Computed values

Calculations on Ba1 I1 N1 Sr1 (P6_3mc) with PET-OMAD-S (machine-learned potential) yield an elastic stiffness constant C44 of 19.34 GPa, a Poisson's ratio (Voigt–Reuss–Hill average) of 0.274, a polycrystalline longitudinal sound velocity of 3.513 km s⁻¹, a speed of sound (shear waves, polycrystal) of 1.959 km s⁻¹ and an elastic Debye temperature θ_D of 213.1 K.
Calculations on As1 Li1 Te2 (Cc) with r2SCAN+rVV10 yield a volume of 27 A^3/atom.
With r2SCAN+SOC, we obtain for chalcopyrite AgGaTe2 (remark: The undoped crystal's own electrons and holes change the coefficient by 10 μV/K or more up to 10¹⁸ per cm³ at 900 K, and the second set's often at heavier doping and lower temperature too. Those values hang on the gap, and on giving electrons and holes the same relaxation time. r2SCAN usually makes a gap too narrow. HSE06 gives these bands a gap of 1.05 eV) a σ/τ (undoped, 600 K) of 0.0053 ×10¹⁸ per Ω m s and a σ/τ (undoped, 900 K) of 0.074 ×10¹⁸ per Ω m s.
Calculations on Mn4CoNi3Ge4 (Pm) with r2SCAN yield a calculated VBM–CBM gap of 0.0 eV.